- Co1 Fe3 Mn2 O24 P6 (P1): HSE size of the largest magnetic moment inside any iron atomic sphere 4.00 μ_B, size of the largest magnetic moment inside any manganese atomic sphere 3.48 μ_B, size of the largest magnetic moment inside any cobalt atomic sphere 3.08 μ_B, size of the largest magnetic moment inside any oxygen atomic sphere 0.13 μ_B
- Co3 La4 Ni1 O12 (P-1): HSE size of the largest magnetic moment inside any cobalt atomic sphere 3.01 μ_B, size of the largest magnetic moment inside any nickel atomic sphere 1.62 μ_B, size of the largest magnetic moment inside any oxygen atomic sphere 0.15 μ_B
- Ir3 O8 Ru1 (Immm): HSE size of the largest magnetic moment inside any ruthenium atomic sphere 1.00 μ_B, size of the largest magnetic moment inside any iridium atomic sphere 0.34 μ_B, size of the largest magnetic moment inside any oxygen atomic sphere 0.10 μ_B
- CePO4 (P21/c): HSE size of the largest magnetic moment inside any cerium atomic sphere 0.95 μ_B